* NaCl (F-43m): DFT (r2SCAN) density 1.65 g/cc, formation energy with respect to competing phases 113 meV/atom, cohesive energy of the solid 3.17 eV/atom; vs experiment: NaCl (Fm-3m): cohesive energy = 153 kcal/mol; NaCl (halite, Fm-3m): density = 2.163 g/cm³ (at STP)
* HfSb (Cmcm, no. 63): rev-vdW-DF2 density 10.96 g/cc, formation energy with respect to competing phases -95 meV/atom, Fermi-level density of states 0.59 per eV per atom
* Tl2WO6 (Pbcn): r²SCAN+rVV10 density 9.81 g/cc, formation energy with respect to competing phases 24 meV/atom, cohesive energy of the solid 4.85 eV/atom
* BaAg3Al2 (Cmcm, no. 63): DFT (r2SCAN) density 6.36 g/cc, formation energy with respect to competing phases -15 meV/atom, cohesive energy of the solid 3.26 eV/atom, Fermi-level density of states 0.45 per eV per atom
* NaSr5Ge5N2 (Pmmn, no. 59): DFT (r2SCAN) density 4.38 g/cc, formation energy with respect to competing phases 18 meV/atom, cohesive energy of the solid 3.68 eV/atom, Fermi-level density of states 0.26 per eV per atom
* CsInTlBi (R3m, no. 160): DFT (r2SCAN) density 6.572 g/cc, mean nearest-neighbor separation 3.353 angstrom, mean In-site bond distance (CN = 6) 3.490 angstrom
* open-framework Si (Si24): DFT (r2SCAN) density 2.15 g/cc, formation energy with respect to competing phases 110 meV/atom, cohesive energy of the solid 4.56 eV/atom; vs experiment: density = 2.163 g/cm³ (Si24); Si (Fd-3m): cohesive energy = 4.63 eV per atom (0 K)
* Ba2CuAu3Bi4 (P-4m2, no. 115): r²SCAN+rVV10 density 10.5 g/cc
* Mo3Al (Cmcm): DFT (r2SCAN) density 8.520 g/cc, mean nearest-neighbor separation 2.682 angstrom, lattice parameter along the a axis 6.184 angstrom, unit-cell parameter b 8.845 angstrom, cell length c 4.487 angstrom, mean Mo-site bond distance (CN = 14) 2.893 angstrom; vs experiment: Mo3Al (Pm-3n): density = 8.619 g/cm³ (X-ray)
* TiGaAl2 (P4/mmm, no. 123): DFT (r2SCAN) density 4.66 g/cc, formation energy with respect to competing phases 48 meV/atom, cohesive energy of the solid 4.07 eV/atom, Fermi-level density of states 0.56 per eV per atom
* melt-quenched amorphous Al20.6Hf12.5Ti3.7O63.2: r²SCAN+rVV10 (remark: a learned potential made the glass) density 5.858 g/cc, modulus of elasticity in tension 151.897 GPa, mean cation coordination number 5.381, average bond length d_avg 1.950 angstrom, ΔEf -3.411 eV/atom
* Pb4MgSeS4 (P3m1): r²SCAN+rVV10 density 6.59 g/cc, formation energy with respect to competing phases 59 meV/atom, cohesive energy of the solid 3.74 eV/atom